Simulation summary

[r2SCAN+SOC] VPtGe [#11]: unit cell volume (6 atoms) = 86.76 Å³
[r2SCAN+rVV10] Bi8Se7 [#164]: unit cell volume (Z = 3) = 1365 Å³